DFT results

La10CoPdBi10 in P-4, no. 81
functional: r2SCAN meta-GGA
remark: the magnetic order is undecided
net spin moment: 0.08 Bohr magnetons per atom

Er2SiO4Se in Pbcm, no. 57
functional: r2SCAN meta-GGA
remark: 4f moments left out
net spin moment: 0.00 Bohr magnetons per atom

Tl3PaU2Te6 in C2/m, no. 12
functional: r2SCAN+rVV10
net spin moment: 0.00 Bohr magnetons per atom

Cs15Ca16NiI16Br32 in Cm, no. 8
functional: r2SCAN0
remark: the magnetic order is undecided
net spin moment: 0.01 Bohr magnetons per atom